{"compound": "spinel MgSc2Se4", "space_group": "Fd-3m", "method": "DFT (r2SCAN)", "Vzz at the Mg nucleus [×10²¹ V/m²]": 0.00, "Vzz at the Sc nucleus [×10²¹ V/m²]": 0.23, "Sc quadrupolar asymmetry parameter ηQ": 0.00, "abs(CQ) for Sc [MHz]": 1.20, "highest ν_NQR(Sc) [MHz]": 0.258, "Vzz at the Se nucleus [×10²¹ V/m²]": 3.91}
{"compound": "CuMn2O5", "space_group": "Cc, #9", "method": "hybrid DFT (HSE06)", "maximum absolute local magnetic moment on Mn (atomic-sphere integration) [μ_B]": 2.67, "maximum absolute local magnetic moment on Cu (atomic-sphere integration) [μ_B]": 0.75, "maximum absolute local magnetic moment on O (atomic-sphere integration) [μ_B]": 0.13}
{"compound": "La2YMg", "space_group": "P4mm, #99", "method": "DFT (r2SCAN)", "free-carrier plasma frequency [eV]": 2.81, "root mean square (RMS) electron velocity on the Fermi surface [×10⁵ m/s]": 3.44, "interconnect figure of merit ρλ [×10⁻¹⁶ Ω m²]": 23.0, "ħω_p,min [eV]": 1.47, "ħω_p (max) [eV]": 3.29, "resistivity–mean free path product along the best axis [×10⁻¹⁶ Ω m²]": 17.3}
{"compound": "C22H16F6O2S2", "space_group": "P-1, #2", "method": "r2SCAN+rVV10", "incompressibility [GPa]": 12}
{"compound": "(110) CsCl-type ScCo surface", "method": "DFT (r2SCAN)", "remark": "on (110), with the saddle 0.78 eV below the gas", "r2SCAN H2O(g) dissociative chemisorption barrier [eV]": 0.00}
{"compound": "AgCoF6", "space_group": "P-1, #2", "system": "300 K", "method": "r2SCAN+U+rVV10", "median mean free path (MFP) of heat-conducting phonons [nm]": 14, "median heat-carrier speed [km/s]": 2.7, "median lifetime of the phonons responsible for heat conduction [ps]": 5.0}
{"compound": "Ti5WGa4", "space_group": "P4/mmm, #123", "method": "DFT (r2SCAN)", "C_abs/V of a small sphere in water (400–700 nm) [μm²/μm³]": 12, "C_abs/V of a small sphere in water (700–1350 nm) [μm²/μm³]": 3.7}
{"compound": "ZrAuIn", "space_group": "P63/mmc, #194", "method": "DFT (r2SCAN)", "formation energy per atom [eV atom⁻¹]": -0.51}
{"compound": "XeN2O4F2", "space_group": "P-1", "method": "HSE06+BSE", "binding energy of the lowest zero-momentum exciton [eV]": 3.078}
{"compound": "AlAsO4", "space_group": "I-4", "system": "at 300 K", "method": "DFT (r2SCAN)", "cubic-to-harmonic force ratio in percent at classical thermal displacements": 14}
{"compound": "Cd3Hf5O13", "space_group": "R-3, #148", "method": "hybrid DFT (HSE06)", "calculated E_gap [eV]": 4.23}
{"compound": "IrPd4Al5", "space_group": "P4/mmm", "method": "DFT (r2SCAN)", "Fermi-level density of states [per eV per atom]": 0.27}
{"compound": "Cs6AuH3Br2", "space_group": "C2/m, #12", "method": "r2SCAN+rVV10", "n(Cs 5p) per atom summed over filled states": 6.0, "band center ε_5p − E_VBM of occupied Cs states [eV]": -8.07, "n(Au 5d) per atom summed over filled states": 10, "band center ε_5d − E_VBM of occupied Au states [eV]": -1.81, "n(H 1s) per atom summed over filled states": 1.6, "band center ε_1s − E_VBM of occupied H states [eV]": -0.19}
{"compound": "MnZr4S8", "space_group": "F-43m, #216", "method": "DFT (r2SCAN)", "n(Mn 3d) per atom summed over filled states": 5.3, "DOS-weighted average of E − EF over occupied Mn 3d states [eV]": -4.11, "n(Zr 4d) per atom summed over filled states": 2.7, "n(S 3p) per atom summed over filled states": 4.7, "DOS-weighted average of E − EF over occupied S 3p states [eV]": -4.20}
{"compound": "C11H14O3S2", "space_group": "P21, #4", "method": "r2SCAN+rVV10", "C46 [GPa]": -2.2}
{"compound": "RbLuO2", "space_group": "R-3m, #166", "system": "600 K", "method": "DFT (r2SCAN)", "lattice thermal conductivity κL in the a direction [W/(m·K)]": 4.9, "b-direction phonon thermal conductivity kph [W/(m·K)]": 4.9, "lattice thermal conductivity along [001] [W/(m·K)]": 2.4}